Crystal  Space group  Theory  ΔH_f [eV atom⁻¹]
K2CdSeS  P21/m  r2SCAN+rVV10  -1.13